Nb2AlN [P63/mmc] was studied in PBEsol+DMFT, where its electronic heat capacity coefficient γ equals 2.700 mJ/(mol K²).
Ba₂PdP [P2₁/m] was studied in r2SCAN+rVV10, where its energy above hull equals 138 meV/atom, its cohesive energy equals 4.01 eV/atom, its states at Fermi level equals 0.68 per eV per atom, its unenhanced Sommerfeld coefficient equals 6.40 mJ/(mol K²) and its density equals 5.73 g/cm³.
Co₄Cu₃ [R3̄m] was studied in PBEsol+DMFT, where its electronic heat capacity coefficient γ equals 60.655 mJ/(mol K²).
ZnCN2 [R-3m] was studied in r2SCAN, where its isochoric heat capacity (50 K) equals 11.2 J/(mol K), its isochoric heat capacity (100 K) equals 32.4 J/(mol K), its isochoric heat capacity (200 K) equals 56.0 J/(mol K), its isochoric heat capacity (298 K) equals 67.6 J/(mol K), its isochoric heat capacity (600 K) equals 83.6 J/(mol K) and its isochoric heat capacity (1000 K) equals 91.6 J/(mol K).
Within r2SCAN+rVV10, a-In₀.₆₄Ge₀.₃Sn₀.₀₆O₁.₆₈ (remark: a learned potential made the glass) is found to have a vibrational entropy at 300 K of 2.53 k_B per atom and a zero-point energy of 67.0 meV/atom.
Y₄PtTeSe₂ [P2/m] was studied in r2SCAN+rVV10, where its energy above hull equals 68 meV/atom, its cohesive energy equals 5.65 eV/atom, its states at Fermi level equals 0.55 per eV per atom, its unenhanced Sommerfeld coefficient equals 10.48 mJ/(mol K²), its density equals 6.82 g/cm³ and its formation energy with spin-orbit coupling equals -1.716 eV/atom.
Ta₂Ni₃Si Laves phase was studied in r2SCAN, where its energy above hull equals 19 meV/atom, its cohesive energy equals 6.26 eV/atom, its states at Fermi level equals 0.58 per eV per atom, its unenhanced Sommerfeld coefficient equals 8.22 mJ/(mol K²), its density equals 12.21 g/cm³ and its formation energy with spin-orbit coupling equals -0.508 eV/atom.
CoHfF₆ [R3̄] was studied in r2SCAN+U, where its vibrational entropy (50 K) equals 20.8 J/(mol K), its vibrational entropy (100 K) equals 66.4 J/(mol K), its vibrational entropy (200 K) equals 148.8 J/(mol K), its vibrational entropy (298 K) equals 212.0 J/(mol K), its vibrational entropy (600 K) equals 339.2 J/(mol K) and its vibrational entropy (1000 K) equals 438.4 J/(mol K).
Hf₂CrSi₂ [P4/mbm] was studied in PBEsol+DMFT, where its electronic heat capacity coefficient γ equals 7.445 mJ/(mol K²).
CaAu₃Zn₂ [Cmcm] was studied in r2SCAN, where its energy above hull equals 33 meV/atom, its cohesive energy equals 3.05 eV/atom, its states at Fermi level equals 0.31 per eV per atom, its unenhanced Sommerfeld coefficient equals 4.38 mJ/(mol K²), its density equals 10.51 g/cm³ and its formation energy with spin-orbit coupling equals -0.506 eV/atom.
HfSe₂ [R3̄m] was studied in r2SCAN+rVV10, where its vibrational entropy (50 K) equals 15.9 J/(mol K), its vibrational entropy (100 K) equals 43.8 J/(mol K), its vibrational entropy (200 K) equals 86.7 J/(mol K), its vibrational entropy (298 K) equals 114.6 J/(mol K), its vibrational entropy (600 K) equals 165.6 J/(mol K) and its vibrational entropy (1000 K) equals 203.7 J/(mol K).
Within r2SCAN, ScSn₂ [I4₁/amd] is found to have an isochoric heat capacity (50 K) of 30.9 J/(mol K), an isochoric heat capacity (100 K) of 56.1 J/(mol K), an isochoric heat capacity (200 K) of 69.3 J/(mol K), an isochoric heat capacity (298 K) of 72.3 J/(mol K), an isochoric heat capacity (600 K) of 74.1 J/(mol K) and an isochoric heat capacity (1000 K) of 74.7 J/(mol K).
As measured, Na2W2O7 (Cmce) has a standard entropy of 60.8 cal/(mol K) (298 K). Within r2SCAN, harmonic, Na₂W₂O₇ [Ima2] is found to have a ratio of the lowest phonon gap's upper edge to its lower (1 if there is no gap) by r2SCAN of 1.29, a zero-point energy by r2SCAN of 65.8 meV per atom and a vibrational entropy at 298 K by r2SCAN of 246 J/(mol K).
Within r2SCAN, BaMg2Zn3 [Cmcm] is found to have an energy above hull of 11 meV/atom, a cohesive energy of 1.82 eV/atom, a states at Fermi level of 0.50 per eV per atom, an unenhanced Sommerfeld coefficient of 7.14 mJ/(mol K²) and a density of 4.46 g/cm³.
VSn [I4/mmm] was studied in PBEsol+DMFT, where its electronic heat capacity coefficient γ equals 5.156 mJ/(mol K²).
Within r2SCAN+U, clinopyroxene MnGeO₃ is found to have an isochoric heat capacity (50 K) of 13.5 J/(mol K), an isochoric heat capacity (100 K) of 40.5 J/(mol K), an isochoric heat capacity (200 K) of 75.5 J/(mol K), an isochoric heat capacity (298 K) of 94.0 J/(mol K), an isochoric heat capacity (600 K) of 114.5 J/(mol K) and an isochoric heat capacity (1000 K) of 121.0 J/(mol K).